Within r2SCAN+U, O8W3 (space group Pbam) is found to have a unit cell volume (Z = 4) of 559.2 Å³.

Within PET-OMat-S (machine-learned potential), Heusler Co2FeIn (space group Fm-3m) is found to have a unit cell volume (16 atoms) of 213.0 Å³.

quadruple perovskite CeCu3Fe4O12 was studied in r2SCAN+U, where its unit cell volume equals 405.2 Å³ and its number of formula units Z equals 2.

CuAl2-type Ta2Ni (space group I4/mcm) was studied in PBEsol, where its unit cell volume equals 182.5 Å³ and its number of formula units Z equals 4.